Computed values

When Na3CaCrRe3B8P16 (R3m) (temperature: 300) is calculated with r²SCAN, the κph ∥ c (300 K, BTE, r2SCAN) is 4.28 W/(m K).
When Ti2RuGe2 (#127) is calculated with r²SCAN, the Ti 3d contribution to N(EF) in states per eV per Ti atom is 0.71, the Ru 4d contribution to N(EF) in states per eV per Ru atom is 0.52, the Ge 4s contribution to N(EF) in states per eV per Ge atom is 0.008 and the Ge 4p contribution to N(EF) in states per eV per Ge atom is 0.058.
When RuPtNiAl (#216) is calculated with WC, the mean Fermi speed is 1.651 10⁵ m/s.
We ran r²SCAN+rVV10 on Mg5Bi2 (#15) and found that its avg. Bader charge (Mg) is 0.90 e and its avg. Bader charge (Bi) is -2.25 e.